Computed values

* Mg2Zn3Se3S2 (Cm): r²SCAN volume per atom 23 Å³ per atom
* C7H7MgNO6 (C2/c): r2SCAN+rVV10 C46 -0.3 GPa
* FeCo7 (Cmmm): r²SCAN lightness in the CIE L*a*b* color space 83, CIE a* -2, CIELAB b* (+ yellow, − blue) 7, CIELAB chroma C* 7
* Pm-3m NdCd(110) on P213 FeSi(110): r2SCAN+rVV10 smallest cross-interface atomic separation 2.62 Å, interfacial dipole shift -1.70 eV
* Ba2MnIrO6 (Fm-3m): r2SCAN+U (remark: may be too low, without LO-TO splitting) maximum phonon wavenumber 693 cm-1
* TaV5Si2 (P-4m2): r²SCAN incompressibility 203 GPa
* Cd2SiS4 (I-42m), P_S center: r2SCAN+rVV10, against HSE06's band edges donor CTL below the CB minimum 2.22 eV, acceptor CTL w.r.t. VBM 1.54 eV, ionization energy of the deepest defect level, measured from the nearer band edge 1.54 eV, acceptor-related photoluminescence band maximum ħω_max 1.07 eV, classical energy barrier to non-radiative capture at the defect 0.42 eV
* MgCdHg3Te5(010) surface (Imm2), 4.6 Å thick film: HSE VBM depth below vacuum 5.7 eV
* SrIn3Bi3 (P2_1/m): r2SCAN+rVV10 mean atoms-in-molecules (AIM) charge on Sr 1.38 e, mean atoms-in-molecules (AIM) charge on In 0.03 e, mean atoms-in-molecules (AIM) charge on Bi -0.49 e
* RbKNpBr6 (P-31c): r2SCAN+U depth of the other spin channel's band edge below the valence band maximum 0.22 eV, energy separation between the spin-up and spin-down conduction band minima 0.79 eV
* Gd2W2O9 (Cmcm): r²SCAN volume per atom 13 Å³ per atom
* B2 TiRu (Pm-3m), +6.75% shear strain between [001] and [110]: LDA (remark: without LO-TO splitting) highest optical phonon frequency at Γ 258 cm-1
* Ni3RhIr2 (Fddd): r²SCAN maximum ρλ over the transport axes 15.3 ×10⁻¹⁶ Ω m², transport spin polarization -16 %
* Sr2Pd5Cu2Sb (P4/mbm): r²SCAN Sr-site V_zz 3.43 ×10²¹ V/m², EFG asymmetry parameter η at the Sr site 0.60, Sr quadrupolar coupling constant C_Q (absolute value) 25.3 MHz, frequency of the uppermost Sr NQR line 4.08 MHz, Cu-site V_zz -6.10 ×10²¹ V/m², EFG asymmetry parameter η at the Cu site 0.50
* Pb3SnSe4 (C2/m): HSE ΔE_f -0.6 eV atom⁻¹
* CuZn2Al6 (P-62m): MACE-MPA-0 (machine-learned potential) G_VRH 9.16 GPa, aggregate Young's modulus Y (VRH) 25.67 GPa, elastic constant C11 99.14 GPa, elastic constant C12 52.66 GPa, elastic constant C13 62.18 GPa, elastic constant C33 51.81 GPa